{"compound": "corundum-type In2O3", "method": "r2SCANh", "total magnetic moment [μB/formula unit]": 0.00}
{"compound": "Li2MnFe(BO3)2", "space_group": "Cc", "method": "r2SCAN+U", "total magnetic moment [μB per formula unit]": 0.00}
{"compound": "MgNiSn", "space_group": "P42/mnm", "method": "r²SCAN", "total spin moment [μB per formula unit]": 0.00}
{"compound": "DyLi2O4Tl", "space_group": "I-4m2, no. 119", "method": "r²SCAN", "remark": "4f moments left out", "total magnetic moment [μB/formula unit]": 0.00}